{"formula": "ScZn8", "sg": "I4/mmm", "xc": "r²SCAN", "volume of the unit cell [Å³]": 271.3, "number of formula units Z": 2}
{"formula": "cubic Mo2RbF7", "sg": "No. 225", "xc": "r2SCAN+U", "volume of the unit cell [Å³]": 565.6, "number of formula units Z": 4}
{"formula": "cubic BeZrB6", "sg": "No. 225", "xc": "GGA-PBE", "volume of the unit cell (32 atoms) [Å³]": 545.3}
{"formula": "monoclinic SnTi2Cu3Na6O12", "sg": "No. 12", "xc": "r2SCANh", "volume of the unit cell [Å³]": 517.4, "number of formula units Z": 2}
{"formula": "Sn2CGe", "sg": "P3m1", "xc": "SevenNet-0 (machine-learned potential)", "remark": "doubtful: it relaxed to a cell whose proportions differ from the given one's by over 8%", "volume of the unit cell [Å³]": 86.15, "number of atoms in the cell": 4}
{"formula": "orthorhombic SiO2", "sg": "No. 62", "xc": "r²SCAN", "volume of the unit cell (Z = 4) [Å³]": 100.8, "volume per atom [Å³]": 8.401}
{"formula": "cubic GaTa4Te4Se4", "sg": "No. 216", "xc": "GGA-PBEsol", "volume of the unit cell (Z = 4) [Å³]": 1274, "volume per atom [Å³]": 24.49}
{"formula": "cubic TaGaBa2O6", "sg": "No. 225", "xc": "MACE-MPA-0+D3(BJ) (machine-learned potential)", "volume of the unit cell [Å³]": 532.0, "number of atoms in the cell": 40}
{"formula": "tetragonal Pt14MnTi", "sg": "No. 123", "xc": "r²SCAN", "volume of the unit cell (Z = 1) [Å³]": 242.2, "volume per atom [Å³]": 15.14}
{"formula": "orthorhombic IF3", "sg": "No. 36", "xc": "r2SCAN+rVV10", "remark": "doubtful", "volume of the unit cell [Å³]": 264.4, "number of formula units Z": 4, "volume per atom [Å³]": 16.52}
{"formula": "trigonal W2N", "sg": "No. 162", "xc": "MACE-MPA-0 (machine-learned potential)", "volume of the unit cell [Å³]": 112.9, "number of atoms in the cell": 9, "volume per atom [Å³]": 12.55}
{"formula": "rhombohedral AlDy2RbO5", "sg": "No. 155", "xc": "r²SCAN", "volume of the unit cell (hexagonal axes) [Å³]": 3251, "number of atoms in the cell": 216}
{"formula": "tetragonal InKTe2", "sg": "No. 140", "xc": "GGA-PBEsol", "volume of the unit cell [Å³]": 531.9, "number of formula units Z": 4}
{"formula": "D022 Ni3Nb", "xc": "GGA-PBEsol", "volume of the unit cell [Å³]": 95.12, "number of formula units Z": 2, "volume per atom [Å³]": 11.89}
{"formula": "tetragonal Ni5CuSb2", "sg": "No. 139", "xc": "MACE-MPA-0 (machine-learned potential)", "volume of the unit cell [Å³]": 210.6, "number of formula units Z": 2}
{"formula": "orthorhombic GaSe", "sg": "No. 58", "xc": "vdW-DF-cx", "volume of the unit cell (Z = 4) [Å³]": 179.1}
{"formula": "hexagonal AlTi2Mg2B10", "sg": "No. 191", "xc": "r²SCAN", "volume of the unit cell [Å³]": 133.4, "number of formula units Z": 1, "volume per atom [Å³]": 8.890}
{"formula": "BiPtO", "sg": "P4/nmm", "xc": "r2SCAN+rVV10", "volume of the unit cell (6 atoms) [Å³]": 107.6, "volume per atom [Å³]": 17.94}
{"formula": "cubic ordered Mg0.75Zn0.25S", "sg": "No. 215", "xc": "r²SCAN", "volume of the unit cell (8 atoms) [Å³]": 174.4}
{"formula": "MgCd3Te4", "sg": "P3m1", "xc": "TM", "volume of the unit cell [Å³]": 272.8, "number of atoms in the cell": 8}
{"formula": "hexagonal PbInNa2", "sg": "No. 194", "xc": "GGA-PBE", "volume of the unit cell [Å³]": 252.2, "number of formula units Z": 2}
{"formula": "tetragonal AlZrN2", "sg": "No. 141", "xc": "r2SCAN+rVV10", "volume of the unit cell (16 atoms) [Å³]": 167.2}
{"formula": "tetragonal ordered PdIn0.5Al0.5", "sg": "No. 123", "xc": "GGA-PBEsol", "volume of the unit cell [Å³]": 62.45, "number of atoms in the cell": 4}
{"formula": "hexagonal BiNa3", "sg": "No. 194", "xc": "PET-MAD-S 1.6 (machine-learned potential)", "volume of the unit cell (8 atoms) [Å³]": 233.2}
{"formula": "orthorhombic GaMnZr", "sg": "No. 74", "xc": "r²SCAN", "volume of the unit cell [Å³]": 204.6, "number of atoms in the cell": 12, "volume per atom [Å³]": 17.05}
{"formula": "orthorhombic ordered MoIn0.5Ga0.5O4", "sg": "No. 44", "xc": "MACE-MPA-0 (machine-learned potential)", "volume of the unit cell [Å³]": 285.7, "number of atoms in the cell": 24}
{"formula": "Rb2InLaS4", "sg": "P2/m", "xc": "optPBE-vdW", "volume of the unit cell (Z = 1) [Å³]": 230.2}
{"formula": "LaAu2Zn4", "sg": "Cmmm", "xc": "r²SCAN", "volume of the unit cell (Z = 2) [Å³]": 264.9}
{"formula": "tetragonal ZnPdZr4", "sg": "No. 123", "xc": "GGA-PBEsol", "volume of the unit cell [Å³]": 117.0, "number of atoms in the cell": 6}
{"formula": "trigonal IrRuMoO6", "sg": "No. 156", "xc": "GGA-PBEsol", "volume of the unit cell [Å³]": 86.10, "number of formula units Z": 1}
{"formula": "rhombohedral Y2CaK2Se5", "sg": "No. 160", "xc": "r2SCAN+rVV10", "volume of the unit cell (hexagonal axes) [Å³]": 848.4, "number of atoms in the cell": 30}
{"formula": "cubic ZnOsNa2C6N6", "sg": "No. 225", "xc": "MS2", "volume of the unit cell (Z = 4) [Å³]": 1181}